Simulation summary

* Fe2P-type Pd2Ge: MS2 volume of the conventional unit cell (9 atoms) 132.0 Å³
* Tl2SrSe2 [R-3m]: HSE06+D3 unit cell volume (hexagonal axes, 15 atoms) 453.3 Å³
* monoclinic NbFeSe4 [Cm]: PBE+D3(BJ) unit-cell volume (Z = 2) 235.4 Å³, volume per atom 19.62 Å³
* AlHf2C MAX phase: DFT (r2SCAN) volume of the conventional unit cell 132.3 Å³, number of formula units Z 2